Ca₅PdIn₄ (space group P4/mmm) was studied in r2SCAN meta-GGA, where its E above hull equals 40 meV per atom, its crystal binding energy relative to isolated atoms equals 2.99 eV atom⁻¹, its DOS at E_F equals 0.47 per eV per atom, its bare Sommerfeld coefficient equals 11.0 mJ/(mol K²) and its theoretical density equals 4.75 g/cc.
Within r2SCAN meta-GGA, ScIr3Si7 (space group R-3c) is found to have a C_V,m at 50 K of 37 J/(mol K), a C_V,m at 100 K of 113 J/(mol K), a C_V,m at 200 K of 202 J/(mol K), a C_V,m at 298 K of 236 J/(mol K), a C_V,m at 600 K of 264 J/(mol K) and a C_V,m at 1000 K of 271 J/(mol K).
MnRh6Cu (space group P4/mmm) was studied in r2SCAN meta-GGA, where its E above hull equals 61 meV per atom, its crystal binding energy relative to isolated atoms equals 5.04 eV atom⁻¹, its DOS at E_F equals 1.34 per eV per atom, its bare Sommerfeld coefficient equals 25.28 mJ/(mol K²) and its theoretical density equals 11.32 g/cc.
Co₃Ga₅ (space group P4̄n2) was studied in r2SCAN meta-GGA, where its E above hull equals 88 meV per atom, its crystal binding energy relative to isolated atoms equals 3.66 eV atom⁻¹, its DOS at E_F equals 0.13 per eV per atom, its bare Sommerfeld coefficient equals 2.32 mJ/(mol K²) and its theoretical density equals 8.20 g/cc.
Within r2SCAN meta-GGA, ScRu₂Sn (space group P4/mmm) is found to have an E above hull of 0.0 meV per atom, a crystal binding energy relative to isolated atoms of 5.51 eV atom⁻¹, a DOS at E_F of 0.43 per eV per atom, a bare Sommerfeld coefficient of 4.04 mJ/(mol K²), a theoretical density of 9.39 g/cc and a ΔH_f (incl. SOC) of -0.538 eV atom⁻¹.
AuIn2 (space group Fm-3m) was studied in PET-OMAD-S (machine-learned potential), where its mean coefficient of linear thermal expansion at T = 300 K equals 20.77 ppm/°C, its Gruneisen gamma at 300 K equals 2.417, its constant-pressure heat capacity at 300 K equals 76.74 J/(mol K) and its standard entropy at 298.15 K equals 142.95 J/(mol K).
WMoN (space group Imma) was studied in PBEsol+DMFT, where its electronic specific heat coefficient C_el/T equals 3.780 mJ/(mol K²).
La₂IrPt₃As₄ (space group P4̄m2) was studied in r2SCAN meta-GGA, where its E above hull equals 135 meV per atom, its crystal binding energy relative to isolated atoms equals 5.30 eV atom⁻¹, its DOS at E_F equals 0.31 per eV per atom, its bare Sommerfeld coefficient equals 7.2 mJ/(mol K²), its theoretical density equals 11.51 g/cc and its ΔH_f (incl. SOC) equals -0.935 eV atom⁻¹.